Q: What does PBEsol give for SbAlP2 in Cm?
A: The unit cell volume (24 atoms) is 557.8 Å³ and the volume per atom is 23.24 Å³.

Task: estimate the r2SCAN+rVV10 result for Hf2Nb2MoC5 in R-3m.
Answer: conventional cell volume (hexagonal axes, Z = 3) 343.6 Å³

Task: estimate the r2SCAN+U result for GaCrF6 (gallium chromium fluoride) in R-3.
Answer: cell volume (hexagonal axes, Z = 3) 278.6 Å³

Q: What does r2SCAN give for HfTiPdAu intermetallic in P4mm?
A: The cell volume V is 69.84 Å³ and the number of atoms in the cell is 4.

Q: What does r2SCAN give for Sc3AsS3 in P21/m?
A: The cell volume V is 287.6 Å³ and the number of atoms in the cell is 14.

Task: estimate the optPBE-vdW result for HfPSe in Immm.
Answer: unit-cell volume (Z = 4) 231.0 Å³

Task: estimate the r2SCAN result for Ca5MgCu4 intermetallic in C2/m.
Answer: cell volume (20 atoms) 536.6 Å³

Q: What does SCAN+rVV10 give for Au3VSe4 (gold vanadium selenide) in P-43m?
A: The unit cell volume is 201.9 Å³ and the number of atoms in the cell is 8.

Task: estimate the MACE-MPA-0 (machine-learned potential) result for HfTa3Se5O3 in Pmm2.
Answer: cell volume V (Z = 1) 240.0 Å³

Q: What does PET-MAD-S 1.6 (machine-learned potential) give for 4H-silver?
A: The volume of the unit cell (4 atoms) is 69.84 Å³.

Q: What does r2SCAN give for Mg6IrAu5 intermetallic in Cmmm?
A: The unit cell volume (24 atoms) is 407.0 Å³.

Q: What does r2SCAN+rVV10 give for LiInZrSe3 (lithium indium zirconium selenide) in P21/m?
A: The cell volume is 295.6 Å³, the number of formula units Z is 2 and the volume per atom is 24.63 Å³.